DFT results

At the r²SCAN level, diiron silicide (Fe2Si) (space group P-3m1, no. 164) shows a K_0 of 242 GPa.
At the r²SCAN level, CuLiSe (space group P63/mmc, no. 194) shows a volume of 17.0 Å3/atom.
According to HSE, TiZnCu2S4 (space group I-42m, no. 121) has a high-frequency dielectric constant ε_∞ of 7.84, an optical index n of 2.80, a double refraction of 0.139, a reflectivity below the band gap of 0.224 and an α_el of 25.0 Å³ per formula unit.
At the r²SCAN with HSE06 band edges level, Li on Mg's site in SrMgB2O5 (space group P21/c) (remark: further charges may be stable) shows a ZPL (e⁻ capture at q = 0) of 4.72 eV, a Franck–Condon shift for electron capture at charge 0 of 1.46 eV, an average phonon energy ⟨ħω⟩ for electron trapping at a defect of charge 0 of 87 meV, a Huang–Rhys factor S (lower bound, electron capture, q = 0) of 16.9, a classical barrier for electron capture by multiphonon emission at a center of charge 0 of 1.82 eV and a free-to-bound emission peak (radiative electron capture, initial q = 0) of 3.26 eV.
At the rVV10 level, Ge2C3 (space group Imma, no. 74) shows a volume of 13.0 Å3/atom.
At the HSE level, Sn2Cr7Ga2Zn2Ba2O22 (space group P-3m1, no. 164) shows a max abs(m) in Cr atomic spheres of 2.44 Bohr magnetons.
At the r²SCAN+D3(BJ) level, a S dopant on an O site (4-fold site) in VBiMg2O6 (space group Cmcm, no. 63) (1 of 24 replaced) shows a substitution energy E_sub of 3.30 eV.
At the r²SCAN + SOC level, positive charge carriers (holes) in boron nitride (BN) (space group P-6m2, no. 187) shows a thermopower S with 1e+18 carriers/cm³ at 600 K of 778 uV/K, a thermopower S with 1e+19 carriers/cm³ at 600 K of 579 uV/K, a thermopower S with 1e+20 carriers/cm³ at 600 K of 381 uV/K and a thermopower S with 1e+21 carriers/cm³ at 600 K of 182 uV/K.
According to r²SCAN, Ni2ScP2 (space group P4/nmm, no. 129) has a ρλ product along the least favorable axis of 27.0 ×10⁻¹⁶ Ω m².
According to PET-MAD-S 1.6 (machine-learned potential), Cu2BaSiS3Se (space group P1, no. 1) has a K_0 of 40 GPa.
According to r²SCAN, BiPd9Nb2 (space group P4/mmm, no. 123) has a reflectance dip wavelength of 480 nm and a reflectance at the dip minimum of 57 %.
According to r²SCAN, HfLi2Cs2S4 (space group C2/m, no. 12) has a principal EFG component V_zz at the Cs site of -10.4 ×10²¹ V/m², an electric field gradient asymmetry η at the cesium nucleus of 0.18, an abs(C_Q) for Cs of 0.864 MHz, a highest pure quadrupole resonance frequency of cesium of 0.185 MHz, a principal EFG component V_zz at the Li site of -0.06 ×10²¹ V/m² and an electric field gradient asymmetry η at the lithium nucleus of 0.54.
According to r²SCAN, Sn-119 Moessbauer spectrometry of SnIn8La2 (space group P4/mmm, no. 123) has a Sn isomer shift relative to CaSnO3 or SnO2 of 2.68 mm/s, a nuclear quadrupole splitting of Sn of -0.84 mm/s, a principal EFG component V_zz at the Sn site of 10.1 ×10²¹ V/m² and an electric field gradient asymmetry η at the tin nucleus of 0.00.
According to r²SCAN, Al2NP (space group Pmn21, no. 31) (remark: doubtful) has a m_e* of 0.29 m0.
According to r²SCAN, Sr4PtZn3 (space group Pmm2) has an elastic constant C44 of 17.8 GPa, an elastic constant C55 of 18.3 GPa and an elastic constant C66 of 16.6 GPa.
According to r²SCAN+rVV10, LaIn3Cl6 (space group P21/c) has a ΔH_f of -1.67 eV atom⁻¹.
At the r²SCAN level, a random alloy of Lu0.35Bi0.65VO4 (space group I41/a) shows a ΔH_f of -2.50 eV atom⁻¹.
At the r²SCAN level, a neutral Mo vacancy in A15 Mo3Al (space group Pm-3n) (Mo-rich) shows a ΔE_f without atomic relaxation of 3.76 eV and a total magnetic moment change ΔM of 0.0 Bohr magnetons.
At the r²SCAN level, Al2Au3Cu2 (space group C2/m, no. 12) shows a volume of 15.2 Å3/atom.
At the r²SCAN level, Zn3Au9La2 (space group C222, no. 21) shows a ħω_p of 4.17 eV, a Fermi-surface rms average of v_F of 6.08 ×10⁵ m/s, an interconnect figure of merit ρλ of 18.6 ×10⁻¹⁶ Ω m², a smallest principal plasma frequency of 3.95 eV, a Drude plasma energy (maximum over directions) of 4.58 eV and a ρ_0λ along the best axis of 15.2 ×10⁻¹⁶ Ω m².
At the HSE06+D3(BJ) level, a Si dopant on an In site (site 4 of 4) in In4Se3S (space group Pmm2, no. 25) (1 of 16 replaced) (remark: doubtful: a missing or small moment may come from starting with too little spin, or none) shows a total magnetic moment per cell of 0.000 Bohr magnetons and a largest on-site spin moment of 0.000 Bohr magnetons.
At the r²SCAN level, EuC10 (space group Im-3, no. 204) shows a 5d orbital population per Eu atom (occupied states) of 1.1, an occupied Eu 5d band center relative to the Fermi level of -3.79 eV, a 4f orbital population per Eu atom (occupied states) of 6.9, an occupied Eu 4f band center relative to the Fermi level of -0.93 eV, a 2p orbital population per C atom (occupied states) of 2.9 and an occupied C 2p band center relative to the Fermi level of -7.52 eV.
According to r²SCAN, Nb3AlO6 (space group R-3, no. 148) has a mass density of 5.31 g/cm^3, an energy relative to competing phases of 54 meV per atom, an E_coh of 6.71 eV atom⁻¹ and a density of states at the Fermi energy of 0.09 per eV per atom.
At the r²SCAN+U level, V5Cs2O13 (space group I4mm, no. 107) shows a modulus of rigidity (G) of 17 GPa and a Young's modulus (Y) of 39 GPa.
At the r²SCAN level, Li2Rb2GeO4 (space group P-1, no. 2) shows a K_0 of 48 GPa.
At the r²SCAN level, TlVO3 (space group Pbcm) shows a 6s orbital population per Tl atom (occupied states) of 1.9, a barycentre of the filled part of the Tl 6s band referenced to the valence band edge E_v of -2.26 eV, a 6p orbital population per Tl atom (occupied states) of 0.5, a barycentre of the filled part of the Tl 6p band referenced to the valence band edge E_v of -2.87 eV, a 3d orbital population per V atom (occupied states) of 3.0 and a barycentre of the filled part of the V 3d band referenced to the valence band edge E_v of -3.11 eV.
According to HSE, stannite GaZn2CuSe4 has a theoretical VBM–CBM gap of 1.80 eV.
At the r²SCAN level, CuCd2NpO6 (space group C2/m) shows a theoretical VBM–CBM gap of 0.98 eV.
At the PET-MAD-S 1.6 (machine-learned potential) level, In2AlRhMg2 (space group C2/m, no. 12) shows a volume of 19.4 Å3/atom.
At the r²SCAN level, strontium amide (Sr(NH2)2) (space group I41/amd, no. 141) shows an average net Bader charge per Sr atom of 1.59 e, an average net Bader charge per N atom of -1.38 e and an average net Bader charge per H atom of 0.29 e.
At the HSE03 level, cupric molybdate (CuMoO4) (space group Cmcm, no. 63) ([100] axis strained uniaxially by +2.4%) shows a largest on-site spin moment of 0.769 Bohr magnetons.
At the r²SCAN+rVV10 level, Tl3Bi3PuS8 (space group R-3m) shows a magnetic moment per atom of 0.00 Bohr magnetons per atom.